DFT results

According to SevenNet-0 (machine-learned potential), CsRb2ReO4 [I-4] has a cell volume V (Z = 2) of 374.6 Å³ and a volume per atom of 23.41 Å³.

At the DFT-PBEsol level, tetragonal In₄AlP₄As [I-4m2, no. 119] shows a cell volume V of 496.1 Å³ and a number of formula units Z of 2.

According to r2SCAN+rVV10, tetragonal Be₂GeTe₄ [P-42c, no. 112] has a cell volume V (Z = 2) of 370.7 Å³.

At the EAM (force field) level, orthorhombic Fe₂Pt₃PdNi₂ [Pmm2, no. 25] shows a cell volume V of 102.3 Å³ and a number of formula units Z of 1.

At the PET-MAD-S 1.6 (machine-learned potential) level, RaPdBr6 [R-3m] shows a cell volume V (hexagonal axes) of 771.6 Å³ and a number of formula units Z of 3.

According to DFT-r2SCAN, trigonal Sc₂HfN [P3m1, no. 156] has a cell volume V of 1377 Å³ and a number of formula units Z of 20.

At the r2SCAN+rVV10 level, trigonal Mg₃SeS₂ [P-3m1, no. 164] shows a cell volume V (Z = 1) of 110.3 Å³ and a volume per atom of 18.39 Å³.

According to DFT-r2SCAN, orthorhombic Al₈Mo₁₁ReN₂₄ [Pmm2, no. 25] has a cell volume V (44 atoms) of 425.0 Å³ and a volume per atom of 9.660 Å³.

At the DFT-r2SCAN level, orthorhombic Mn₂Co₃Al [Cmmm, no. 65] shows a cell volume V (Z = 2) of 136.7 Å³.

According to r2SCAN+rVV10, tetragonal BaAu₂S₂ [I4₁/amd, no. 141] has a cell volume V of 526.0 Å³ and a number of formula units Z of 4.

At the r2SCAN+rVV10 level, Bi5CuS8 [C2] shows a cell volume V of 677.9 Å³ and a number of formula units Z of 2.

According to DFT-r2SCAN, B2 HfOs has a cell volume V of 34.14 Å³, a number of atoms in the cell of 2 and a volume per atom of 17.07 Å³.

According to WC, rhombohedral AgAlS₂ (silver aluminum sulfide) [R3m, no. 160] has a cell volume V (hexagonal axes, Z = 3) of 216.9 Å³ and a volume per atom of 18.08 Å³.

At the DFT-PBEsol level, rhombohedral CoNi [R-3m, no. 166] shows a cell volume V (hexagonal axes, 6 atoms) of 62.36 Å³.

At the r2SCAN+rVV10 level, orthorhombic Na(HF)₂F·H₂O [C222₁, no. 20] shows a cell volume V of 707.0 Å³ and a number of atoms in the cell of 72.

According to r2SCAN+rVV10, tetragonal Li₃SbS₄ (lithium thioantimonate) [I-42m, no. 121] has a cell volume V (16 atoms) of 342.9 Å³ and a volume per atom of 21.43 Å³.